With vdW-DF3-opt2, we obtain for zirconium tin tantalum nitride (Zr3Sn3Ta2N2) [Fmmm, orthorhombic] a density of states within about 0.2 eV of the Fermi level of 0.575 states/eV per atom.
With r²SCAN+U+rVV10, we obtain for cesium silver manganese iodide (CsAgMn2I8) [R-3, rhombohedral] a states at Fermi level with spin-orbit coupling of 0.58 per eV per atom.
With r²SCAN0, we obtain for spinel-type K2Zn(CN)4 a calculated band gap of 8.9 eV.
With r2SCAN meta-GGA, we obtain for Ba3Gd(BO3)3 [R-3, rhombohedral] a mean Bader basin volume (Ba) of 23.7 Å³, a mean Bader basin volume (Gd) of 14.5 Å³, a mean Bader basin volume (B) of 1.6 Å³ and a mean Bader basin volume (O) of 15.8 Å³.
Calculations on Co6Ge2C [P4/mmm, tetragonal] with r2SCAN meta-GGA yield an electrons per atom (filled shells, C 2p) of 3.4 and a band centre from the Fermi level (filled shells, C 2p) of -6.29 eV.
Calculations on Na3ScAs2Se6 [C2/m, monoclinic] with r2SCAN meta-GGA yield an energy above hull of 54 meV/atom, a cohesive energy of 3.34 eV/atom and a density of 4.43 g/cm³.
With MACE-MPA-0 (machine-learned potential), we obtain for BaSr2NbSn2O9 [P3m1, trigonal] a lowest optical phonon at the zone centre (negative if imaginary) of -129.1 cm⁻¹.
With HSE06 hybrid DFT, we obtain for B on Ga's site in amorphous Ga2O3 (remark: this method failed its lab check; a learned potential made the glass; the carrier often lies away from the defect) a standard deviation over sites of the transition level above valence band (+1/0) of 0.16 eV.
Calculations on Ta2IrAl3 [P63/mmc] with DFT (PBEsol) yield a calculated band gap of 0.0 eV.
Calculations on Pt2Ge deposited on ZnO(0001) with r2SCAN meta-GGA yield an interface energy of 1.02 J/m².
Calculations on CsRbSe5 [Cm] with r²SCAN+rVV10 yield a shear modulus of 10.2 GPa, a Young's modulus of 26.1 GPa, a Poisson ratio of 0.28, a density of 4.55 g/cm³, a hydrostatic bulk modulus of 18.9 GPa and a universal anisotropy index of 1.1.
Calculations on As on Y's site in cubic Y2O3 [Ia-3] (site 8a at 0 0 0, in the growth that favours it most) with r²SCAN with HSE06 band edges yield a formation energy with Fermi level in mid gap of 1.70 eV.
Calculations on intermetallic LaScPt2Zn2 [P-3m1, trigonal] with r2SCAN meta-GGA yield a states at the Fermi level of 0.84 per eV per atom.
Calculations on copper tantalum oxide (CuTaO3) [Pnma, orthorhombic] with r2SCAN meta-GGA (remark: has imaginary modes) yield an electronic permittivity of 8.09, a refractive index of 2.84, a birefringence of 0.123, a reflectance below the gap of 0.230, an electronic polarisability of 9.41 Å³ per formula unit and a highest polar longitudinal frequency of 714 cm-1.
With r²SCAN+rVV10, we obtain for intermetallic BaMg2Bi2 [P-3m1, trigonal] a formation energy of -0.8 eV per atom.
With DFT-LDA, we obtain for the (100) surface plane of neptunium arsenide (NpAs2) [P4/nmm, tetragonal] (9.8 Å film) (remark: doubtful: it includes the strain energy of another functional's geometry) a surface energy of 1.6 J/m².